First-principles data

When KSrCrBr6 [P-31c] is calculated with r²SCAN+U+rVV10, the energy above hull is 62 meV/atom and the density is 3.63 g/cm³.
We ran r²SCAN+rVV10 on Cd(C4H3N2Cl)2(SCN)2 [P-1] and found that its energy above hull is 349 meV/atom, its cohesive energy is 4.79 eV/atom and its density is 1.97 g/cm³.